First-principles data

Crystal & Symmetry & Functional & Remark & net magnetic moment μ [μB/atom] \\
\hline
Ca6Ge2Se3S5 & #8 & HSE06 & - & 0.00 \\
Sr-Cd-Zn compound Sr2Cd2Zn & #71 & r2SCAN & - & 0.00 \\
Ga2SbSeBr & #31 & HSE06 & - & 0.00 \\
Y-Mg-Au compound YMg3Au4 & #229 & PBE & - & 0.00 \\
Sc2ZrAs2Se2 & #166 & r2SCAN+rVV10 & - & 0.00 \\
Rb2KCoF6 & P-1 & r2SCAN+U & the magnetic order is undecided & 0.00 \\
Li2SiN2 & P42/nmc & r2SCAN+rVV10 & - & 0.00 \\
hafnium antimonide (HfSb) & #198 & r2SCAN & - & 0.00 \\
hexagonal BaCl2 & - & r2SCAN & - & 0.00 \\
MoOF2 & #74 & r2SCAN+U & - & 0.50 \\
sodium iodide (NaI) & #194 & r2SCAN+rVV10 & - & 0.00 \\
barium zirconium fluoride (BaZrF6) & #225 & PBE & - & 0.00 \\
strontium iron zirconium oxide (Sr4Fe3ZrO12) & #127 & r2SCAN+U & - & 0.60 \\
Cs3PdClF4 & #44 & r2SCAN+rVV10 & - & 0.00 \\
cesium niobium fluoride (CsNbF6) & #225 & PBE & - & 0.00 \\
tantalum vanadium boride (TaV2B2) & #127 & r2SCAN & - & 0.00 \\